First-principles data

compound & space group & case & method & remark & result \\
\hline
Au (111)/Ca$_{2}$Ge (011), fit 2 & - & - & r2SCAN+rVV10 & this method failed a lab check: work of separation & work of separation per unit area 1.96 J/m² \\
Na$_{3}$AgTe$_{2}$ & Ibam & (001) facet & r2SCAN+rVV10 & - & surface energy per unit area 0.35 J/m² \\